Computed values

According to r2SCAN+rVV10 with HSE06 band edges, AlN (10-10)/Mg4Ta2O9 (0001) has a band offset VBM(AlN) − VBM(Mg4Ta2O9) of 1.95 eV and a band offset CBM(AlN) − CBM(Mg4Ta2O9) of 1.71 eV.
At the r2SCAN+rVV10 with HSE06 band edges level, Pnma NdGaO3(100) on I-42d CuGaS2(110) (remark: 4f levels left out) shows a band offset VBM(NdGaO3) − VBM(CuGaS2) of -2.80 eV and a band offset CBM(NdGaO3) − CBM(CuGaS2) of 0.687 eV.
At the r2SCAN+rVV10 with HSE06 band edges level, SiC (110) [F-43m]/SrMg2As2 (0001) shows a band offset VBM(SiC) − VBM(SrMg2As2) of -0.390 eV and a band offset CBM(SiC) − CBM(SrMg2As2) of -0.0242 eV.
According to r2SCAN+rVV10 with HSE06 band edges, AgInTe2 (001)/SiS2 (010) has a band offset VBM(AgInTe2) − VBM(SiS2) of 1.15 eV and a band offset CBM(AgInTe2) − CBM(SiS2) of -1.93 eV.
At the r2SCAN+rVV10 with HSE06 band edges level, SrO2 (001)/BaSiO3 (001) shows a band offset VBM(SrO2) − VBM(BaSiO3) of 0.956 eV and a band offset CBM(SrO2) − CBM(BaSiO3) of -0.799 eV.
At the r2SCAN+rVV10 with HSE06 band edges level, Pnma CaMnO3(010) on Pm-3m TlCl(100) shows a band offset VBM(CaMnO3) − VBM(TlCl) of -0.54 eV and a band offset CBM(CaMnO3) − CBM(TlCl) of -0.89 eV.
At the r2SCAN+rVV10 with HSE06 band edges level, CaO (100)/hexagonal CdS (10-10) shows a band offset VBM(CaO) − VBM(CdS) of -1.10 eV and a band offset CBM(CaO) − CBM(CdS) of 2.02 eV.
According to r2SCAN+rVV10 with HSE06 band edges, YBO3 (100)/CoSb3 (110) has a band offset VBM(YBO3) − VBM(CoSb3) of -3.67 eV and a band offset CBM(YBO3) − CBM(CoSb3) of 2.65 eV.
According to r2SCAN+rVV10 with HSE06 band edges, BaF2 (110)/Y3TaO7 (100), lattice match 2 has a band offset VBM(BaF2) − VBM(Y3TaO7) of -2.84 eV and a band offset CBM(BaF2) − CBM(Y3TaO7) of 0.931 eV.
According to r2SCAN+rVV10 with HSE06 band edges, Mg2Ge (110)/RbLaO2 (10-14) has a band offset VBM(Mg2Ge) − VBM(RbLaO2) of 3.07 eV and a band offset CBM(Mg2Ge) − CBM(RbLaO2) of -1.25 eV.
At the r2SCAN+rVV10 with HSE06 band edges level, SrO (100)/GaS (0001) shows a band offset VBM(SrO) − VBM(GaS) of 0.874 eV and a band offset CBM(SrO) − CBM(GaS) of 3.37 eV.
According to r2SCAN+rVV10 with HSE06 band edges, P63mc InN(10-10) on Fd-3m Si(110) (remark: this method missed its lab check) has a band offset VBM(InN) − VBM(Si) of -1.10 eV and a band offset CBM(InN) − CBM(Si) of -1.53 eV.
According to r2SCAN+rVV10 with HSE06 band edges, Li2S (110)/NdScO3 (100) (remark: 4f levels left out) has a band offset VBM(Li2S) − VBM(NdScO3) of 1.09 eV and a band offset CBM(Li2S) − CBM(NdScO3) of -0.709 eV.
According to r2SCAN+rVV10 with HSE06 band edges, WO3 (001)/Ca2Ta2O7 (100) has a band offset VBM(WO3) − VBM(Ca2Ta2O7) of -1.32 eV and a band offset CBM(WO3) − CBM(Ca2Ta2O7) of -3.36 eV.
At the r2SCAN+rVV10 with HSE06 band edges level, P-4m2 InGaP2(100) [zincblende (110)] on Ima2 Sr2In2O5(100) shows a band offset VBM(InGaP2) − VBM(Sr2In2O5) of 0.89 eV and a band offset CBM(InGaP2) − CBM(Sr2In2O5) of 0.37 eV.
At the r2SCAN+rVV10 with HSE06 band edges level, TbNiSb (110)/ZnSiAs2 (110) (remark: 4f levels left out) shows a band offset VBM(TbNiSb) − VBM(ZnSiAs2) of 0.30 eV and a band offset CBM(TbNiSb) − CBM(ZnSiAs2) of -0.95 eV.
According to DFT-HSE06, InAs (100)/cubic CuI (100), lattice match 2 (remark: not checked against measurements) has a band offset VBM(InAs) − VBM(CuI) of -0.41 eV and a band offset CBM(InAs) − CBM(CuI) of -2.67 eV.
At the r2SCAN+rVV10 with HSE06 band edges level, BaGeO3 (001)/AlTaO4 (001) shows a band offset VBM(BaGeO3) − VBM(AlTaO4) of -0.626 eV and a band offset CBM(BaGeO3) − CBM(AlTaO4) of -0.104 eV.
At the r2SCAN+rVV10 level, cubic CdS (110)/CdSnP2 (110) (remark: not checked against measurements) shows a band offset VBM(CdS) − VBM(CdSnP2) of -0.84 eV and a band offset CBM(CdS) − CBM(CdSnP2) of -0.16 eV.
At the r2SCAN+rVV10 with HSE06 band edges level, TiO2 (110) [P42/mnm]/tetragonal ZrO2 (100) shows a band offset VBM(TiO2) − VBM(ZrO2) of 0.64 eV and a band offset CBM(TiO2) − CBM(ZrO2) of -1.68 eV.
According to r2SCAN+rVV10 with HSE06 band edges, CsH (110)/CaF2 (110), lattice match 2 has a band offset VBM(CsH) − VBM(CaF2) of 5.33 eV and a band offset CBM(CsH) − CBM(CaF2) of -0.945 eV.
According to r2SCAN+rVV10 with HSE06 band edges, KPrS2 (10-11)/Si (110), lattice match 3 (remark: 4f levels left out) has a band offset VBM(KPrS2) − VBM(Si) of -1.95 eV and a band offset CBM(KPrS2) − CBM(Si) of 0.00707 eV.
At the r2SCAN+rVV10 with HSE06 band edges level, P42/mnm MnF2(110) on P-4m2 InGaSb2(100) [zincblende (110)] shows a band offset VBM(MnF2) − VBM(InGaSb2) of -2.47 eV and a band offset CBM(MnF2) − CBM(InGaSb2) of 2.23 eV.
According to r2SCAN+rVV10 with HSE06 band edges, ZnO (11-20)/Ag2SO4 (001) has a band offset VBM(ZnO) − VBM(Ag2SO4) of 0.217 eV and a band offset CBM(ZnO) − CBM(Ag2SO4) of -0.424 eV.
According to r2SCAN+rVV10 with HSE06 band edges, Sm2O2S (01-11)/RbLaO2 (10-14), lattice match 2 (remark: 4f levels left out) has a band offset VBM(Sm2O2S) − VBM(RbLaO2) of 0.414 eV and a band offset CBM(Sm2O2S) − CBM(RbLaO2) of -0.399 eV.
According to r2SCAN+rVV10 with HSE06 band edges, BeAl2O4 (010)/Ge (100) has a band offset VBM(BeAl2O4) − VBM(Ge) of -4.80 eV and a band offset CBM(BeAl2O4) − CBM(Ge) of 2.93 eV.
According to r2SCAN+rVV10 with HSE06 band edges, Zr3GeO8 (101)/BiTaO4 (010) has a band offset VBM(Zr3GeO8) − VBM(BiTaO4) of -0.556 eV and a band offset CBM(Zr3GeO8) − CBM(BiTaO4) of 0.946 eV.
At the r2SCAN+rVV10 with HSE06 band edges level, cubic GaN (110)/MgF2 (100) shows a band offset VBM(GaN) − VBM(MgF2) of 4.03 eV and a band offset CBM(GaN) − CBM(MgF2) of -2.60 eV.
According to DFT-HSE06, AgAlS2 (103)/CuGaSe2 (103) (remark: not checked against measurements) has a band offset VBM(AgAlS2) − VBM(CuGaSe2) of -1.25 eV and a band offset CBM(AgAlS2) − CBM(CuGaSe2) of 0.57 eV.
At the r2SCAN+rVV10 with HSE06 band edges level, Cmcm La3TaO7(110) on I-42m Ag2BaGeS4(100) shows a band offset VBM(La3TaO7) − VBM(Ag2BaGeS4) of -1.84 eV and a band offset CBM(La3TaO7) − CBM(Ag2BaGeS4) of 1.46 eV.
At the r2SCAN+rVV10 with HSE06 band edges level, CaS (100)/Cs2Se3 (010) shows a band offset VBM(CaS) − VBM(Cs2Se3) of -0.687 eV and a band offset CBM(CaS) − CBM(Cs2Se3) of 1.07 eV.
According to r2SCAN+rVV10 with HSE06 band edges, Fd-3m C(100) on Pna21 ZnSiN2(100), fit 2 has a band offset VBM(C) − VBM(ZnSiN2) of 1.68 eV and a band offset CBM(C) − CBM(ZnSiN2) of 2.10 eV.